formula; symmetry; theory; result
BaBe(CO3)2; C2; DFT-HSE06; unit cell volume (20 atoms) 255.0 Å³
CaTe (calcium telluride); Pmmn; DFT-PBEsol; "unit-cell volume 552.1 Å³; number of formula units Z 6"
NaNO2; Imm2; DFT-PBE; "conventional cell volume 111.9 Å³; number of formula units Z 2; volume per atom 13.98 Å³"
CdSnPAs; I2_12_12_1; DFT-PBEsol; "cell volume V 423.1 Å³; number of formula units Z 4"
SiSn; Fm-3m; DFT-PBEsol; "unit cell volume 173.7 Å³; number of atoms in the cell 8"
Rb3La3S3Te2Se; Cm; r2SCAN+SOC; "volume of the unit cell (Z = 2) 833.5 Å³; volume per atom 34.73 Å³"
normal spinel magnesium aluminate; -; DFT-PBEsol; "volume of the conventional unit cell 533.1 Å³; number of atoms in the cell 56"
GaHfP2F; Amm2; PET-MAD-S 1.6+D3(BJ) (machine-learned potential); "unit cell volume 185.0 Å³; number of atoms in the cell 10"
Y5CuTe4; I4/m; r2SCAN+rVV10; "conventional cell volume (Z = 2) 560.6 Å³; volume per atom 28.03 Å³"
LiCuGa2S4; I-42m; r2SCAN+D3(BJ)-ATM; "unit cell volume 300.7 Å³; number of formula units Z 2"
TaMnAl; Imma; DFT-r2SCAN; "unit cell volume 179.3 Å³; number of atoms in the cell 12; volume per atom 14.94 Å³"
CuAl5; P-3m1; MS0; cell volume (Z = 1) 91.85 Å³
Ti10PbSi; C2/m; r2SCAN+SOC; "conventional cell volume 411.4 Å³; number of atoms in the cell 24"
beta-BiFeO3; Pnma; MACE-MPA-0 (machine-learned potential); "volume of the conventional unit cell 250.5 Å³; number of formula units Z 4"
IrO(OH); R3m; DFT-r2SCAN; cell volume (hexagonal axes, 12 atoms) 114.0 Å³
Cs2PtTe2; C2/m; BLYP; "volume of the conventional unit cell (Z = 2) 426.4 Å³; volume per atom 42.64 Å³"